{"compound": "tetragonal NiO", "space_group": "P4₂/mmc, no. 131", "method": "DFT-LDA", "unit cell volume (Z = 2) [Å³]": 36.91}
{"compound": "Zr3AgAl3Si2", "space_group": "P-62m", "method": "DFT-LDA", "unit cell volume [Å³]": 150.3, "number of formula units Z": 1}
{"compound": "Sr2TeF2", "space_group": "I4/mmm", "method": "r2SCAN meta-GGA", "unit cell volume (Z = 2) [Å³]": 228.2, "volume per atom [Å³]": 22.82}
{"compound": "hexagonal LaCuP", "space_group": "P6₃/mmc, no. 194", "method": "PET-OMAD-S (machine-learned potential)", "unit cell volume (6 atoms) [Å³]": 115.3}
{"compound": "cubic TiMnRhGe", "space_group": "F4̄3m, no. 216", "method": "DFT (PBEsol)", "unit cell volume [Å³]": 206.5, "number of formula units Z": 4}
{"compound": "B2 AgCl", "method": "PBE+D3(BJ)", "unit cell volume [Å³]": 38.55, "number of atoms in the cell": 2, "volume per atom [Å³]": 19.27}
{"compound": "cubic Hf₃MoN₆", "space_group": "Ia3̄, no. 206", "method": "r2SCANh", "unit cell volume [Å³]": 968.8, "number of formula units Z": 8, "volume per atom [Å³]": 12.11}
{"compound": "rhombohedral Ru₄C₃Si", "space_group": "R3, no. 146", "method": "DFT (PBEsol)", "unit cell volume (hexagonal axes, Z = 3) [Å³]": 271.5}
{"compound": "orthorhombic InBr", "space_group": "Cmcm, no. 63", "method": "DFT (PBEsol)", "unit cell volume (Z = 4) [Å³]": 240.0}
{"compound": "monoclinic Ga₆PAs₃Sb₂", "space_group": "Cm, no. 8", "method": "PET-OMAD-S (machine-learned potential)", "unit cell volume (24 atoms) [Å³]": 489.9, "volume per atom [Å³]": 20.41}
{"compound": "open-framework Si (Si24)", "method": "HSE06 hybrid DFT", "unit cell volume [Å³]": 517.3, "number of atoms in the cell": 24}
{"compound": "Zr3Ir2NiZnAl2", "space_group": "Amm2", "method": "MACE-MPA-0 (machine-learned potential)", "unit cell volume [Å³]": 303.3, "number of formula units Z": 2}
{"compound": "RuV2O5", "space_group": "P2/c", "method": "r2SCAN+U", "unit cell volume (Z = 4) [Å³]": 333.1}
{"compound": "tetragonal CoNi₄Si₁₀", "space_group": "I4/mmm, no. 139", "method": "DFT (PBEsol)", "unit cell volume (Z = 2) [Å³]": 385.9}
{"compound": "tetragonal Pd₂Ni₄Zn₅Cd", "space_group": "I4/mmm, no. 139", "method": "HSE06 hybrid DFT", "unit cell volume [Å³]": 315.3, "number of formula units Z": 2, "volume per atom [Å³]": 13.14}
{"compound": "monoclinic InGa₃P₂As₂", "space_group": "Cm, no. 8", "method": "GFN1-xTB (tight binding)", "unit cell volume [Å³]": 377.5, "number of formula units Z": 2}